DFT results

* MnSi₂ (manganese silicide) (P4/mmm, no. 123): time-dependent r²SCAN main peak of electron energy loss by TDDFT 21.1 eV